First-principles data

We ran strained cells' stresses (r²SCAN+rVV10) on Cd2CaSb2 (No. 164) (temperature: 600, bands: hse06, carriers: holes, doping: 19) and found that its longitudinal (P-wave) modulus fed into AMSET is 78 GPa.

When n-type carriers in Al4ZnAs4Se (No. 160) is calculated with r²SCAN+SOC, the (S²σ/τ)_max at T = 300 K is 9.0 ×10¹⁰ W/(m K² s), the (S²σ/τ)_max at T = 600 K is 22 ×10¹⁰ W/(m K² s) and the (S²σ/τ)_max at T = 900 K is 37 ×10¹⁰ W/(m K² s).

When VCr2ZnO6 (No. 1) is calculated with r²SCAN+U, the elastic modulus c11 is 366 GPa, the elastic modulus c12 is 166 GPa, the elastic modulus c13 is 146 GPa, the elastic modulus c22 is 339 GPa, the elastic modulus c23 is 138 GPa and the elastic modulus c33 is 306 GPa.

When PdMoTa6 (No. 139) is calculated with r2SCAN meta-GGA, the real dielectric function ε_1(633 nm) is -5.8 and the imaginary permittivity ε″ at 633 nm is 27.

We ran r2SCAN meta-GGA on PuZnF6 (No. 225) and found that its absolute local spin moment on Pu including SOC is 3.34 Bohr magnetons.

When Ru-99 Moessbauer spectrometry of RuCoScP2 (No. 119) is calculated with r2SCAN meta-GGA, the Ru Mössbauer isomer shift with respect to ruthenium metal is -0.32 mm/s, the Ru quadrupole coupling constant is 0.01 mm/s, the EFG V_zz (Ru) is 0.129 ×10²¹ V/m² and the EFG asymmetry parameter η at the Ru site is 0.00.

When the (10-10) facet of Ni3Co4B3 (No. 186) is calculated with r2SCAN meta-GGA, the E_vac − E_F is 4.8 eV.

When Ca3VN3 (Cmcm) is calculated with r2SCAN meta-GGA, the average Bader charge of Ca is 1.43 e, the average Bader charge of V is 1.07 e and the average Bader charge of N is -1.79 e.

When non-crystalline SiN0.053 (2.344 g/cm3) is calculated with r²SCAN with HSE06's shift (remark: a learned potential made the glass; this method failed a lab check: refractive index), the refractive index at a wavelength of 633 nm is 4.274.

When Sr2N2Cl (No. 15) ((001) in-plane biaxial strain of -3%) is calculated with MACE-MPA-0 (machine-learned potential) (remark: without LO-TO splitting), the top zone-centre optical mode is 1288 1/cm.

We ran r2SCAN meta-GGA on iridium dinitride (No. 14) and found that its valence-band separation E_v1 − E_v2 is 0.00 eV.

When n-type carriers in Bi2TmO4Cl (No. 123) is calculated with HSE06 hybrid DFT, the Seebeck coefficient S at T = 300 K and doping concentration 1e+18 cm⁻³ is -334 μV/K, the Seebeck coefficient S at T = 300 K and doping concentration 1e+19 cm⁻³ is -152 μV/K and the Seebeck coefficient S at T = 300 K and doping concentration 1e+20 cm⁻³ is -42 μV/K.

When SrAg2MnV2O8 (C2/c) is calculated with r²SCAN+U (remark: without LO-TO splitting), the top zone-centre optical mode is 912 1/cm.

When ordered ZrMoAl0.75Ga0.25 (No. 38) ((001) in-plane biaxial strain of -2.4%) is calculated with GGA-PBEsol, the DOS near E_F (about ±0.4 eV) is 0.527 states/eV per atom and the mean in-plane stress σ_∥ (positive = tensile) is -7.398 GPa.

We ran HSE06 hybrid DFT on a configurationally random alloy of IrAs0.75Sb2.25 (No. 204) and found that its calculated E_g is 0.5 eV.

When TaNb3C2N2 (P3m1) is calculated with vdW-DF-cx, the calculated E_g is 0.0 eV.